Simulation summary

Al4PtGe (P4/mmm); mBEEF; volume of the conventional unit cell 105.4 Å³; number of formula units Z 1
PuAl2Ba3O8 (P-3m1); r2SCAN+U; volume of the unit cell 224.8 Å³; number of formula units Z 1
SnGeO4 (Pmmm); SG4; cell volume V 130.5 Å³; number of atoms in the cell 12
L11 PtCo (R-3m); vdW-DF-C09; unit cell volume (hexagonal axes) 78.81 Å³; number of atoms in the cell 6
Pb2Sn2S3Te (Pmm2); PBEsol; unit-cell volume 214.3 Å³; number of atoms in the cell 8; volume per atom 26.79 Å³
SnCd3SeTe3 (P4/mmm); PBEsol; cell volume V 214.8 Å³; number of formula units Z 1; volume per atom 26.84 Å³
luzonite-type In0.25Ga0.75As; PBEsol; unit cell volume (8 atoms) 191.8 Å³
Ta2Hf3CrN6 (C2/m); PBEsol; unit cell volume (Z = 2) 258.5 Å³
Bi3SbSe4Cl4 (Cm); r2SCAN+D3(BJ); cell volume V (24 atoms) 717.9 Å³; volume per atom 29.91 Å³
B2 NiGa (Pm-3m); CHGNet 0.3.0 (machine-learned potential); cell volume 24.66 Å³; number of atoms in the cell 2
Al4Pt3Pd3Ca2 (Cmmm); HSEsol; unit cell volume (24 atoms) 415.2 Å³
RhLaF6 (R-3); PBEsol (remark: doubtful); cell volume (hexagonal axes) 419.8 Å³; number of formula units Z 3
MoB4 (Immm); PBE; cell volume V (10 atoms) 85.79 Å³; volume per atom 8.579 Å³
PtRh3 (I4/mmm); r²SCAN; unit cell volume (Z = 2) 113.2 Å³; volume per atom 14.15 Å³
CuLaBaSe3 (P2_1/m); PET-MAD-S 1.6 (machine-learned potential); conventional cell volume (Z = 2) 352.6 Å³
FeCuF6 (P2/c); r²SCAN; unit cell volume 192.2 Å³; number of formula units Z 2
AgPd8Fe2 (C2/m); MACE-MPA-0 (machine-learned potential); cell volume (Z = 2) 334.2 Å³
Mo3NbTaAg (Cmm2); LDA; unit-cell volume 191.0 Å³; number of formula units Z 2
Mg3BeS4 (I-42m); PET-OMAD-S (machine-learned potential); volume of the unit cell 322.3 Å³; number of formula units Z 2
NpY3K3S8 (R-3m); r2SCAN+rVV10; volume of the unit cell (hexagonal axes) 1224 Å³; number of formula units Z 3
SbH (Ama2); PET-OMat-S+D3(BJ) (machine-learned potential); cell volume V (8 atoms) 155.1 Å³; volume per atom 19.38 Å³
Nd2O4 (C2/m); r²SCAN; unit-cell volume 175.1 Å³; number of formula units Z 2; volume per atom 14.59 Å³
NbAu3S2Se2 (Cmm2); r²SCAN; volume of the unit cell (16 atoms) 427.1 Å³
In6P2As3Sb (P-4m2); PET-OMAD-S+D3(BJ) (machine-learned potential); unit cell volume (12 atoms) 328.2 Å³
face-centered cubic Sn; AM05; unit cell volume (4 atoms) 105.4 Å³; volume per atom 26.36 Å³
HgS (P4_2/mnm); Stillinger-Weber (force field); unit-cell volume 216.8 Å³; number of atoms in the cell 8
CaHN (Ama2); r2SCAN+rVV10; conventional cell volume (12 atoms) 130.5 Å³
SnCaSrO4 (Pmc2_1); HISS; unit cell volume (14 atoms) 191.6 Å³
SnCaBaAs2 (Cmc2_1); PBEsol; unit-cell volume 586.3 Å³; number of formula units Z 4; volume per atom 29.32 Å³
Mg2SSe (R-3m); MACE-MPA-0 (machine-learned potential); unit cell volume (hexagonal axes) 462.3 Å³; number of formula units Z 6
vacancy-ordered double perovskite PdK2Cl6; HSE06+D3; volume of the unit cell (Z = 4) 882.0 Å³
PbCdCs2 (Cmcm); PBEsol; unit cell volume (16 atoms) 726.6 Å³